Simulation summary

Cs₄Cu₃F₁₀ (C2); r²SCAN and HSE06; largest longitudinal e: 0.06 C/m²; largest longitudinal d: 1.7 pC/N; largest shear d: 4.7 pC/N; size of hydrostatic d: 0.6 pC/N; largest longitudinal g: 31.3 mV m/N; largest thickness coupling k2: 0.1 %
Ag₂MgSiSe₃S (Cm); r2SCAN; largest longitudinal e: 0.30 C/m²; largest longitudinal d: 7.5 pC/N; largest shear d: 13.6 pC/N; size of hydrostatic d: 0.6 pC/N; largest longitudinal g: 95.5 mV m/N; largest thickness coupling k2: 1.5 %
Sr5OS4 (I4); r²SCAN+rVV10 and r²SCAN; largest longitudinal e: 0.56 C/m²; largest longitudinal d: 5.4 pC/N; largest shear d: 4.9 pC/N; size of hydrostatic d: 3.4 pC/N; largest longitudinal g: 56.2 mV m/N; largest thickness coupling k2: 2.9 %
hexagonal CdTe; r²SCAN+rVV10 and r²SCAN; largest longitudinal e: 0.12 C/m²; largest longitudinal d: 3.3 pC/N; largest shear d: 7.2 pC/N; size of hydrostatic d: 0.7 pC/N; largest longitudinal g: 35.3 mV m/N; largest thickness coupling k2: 0.2 %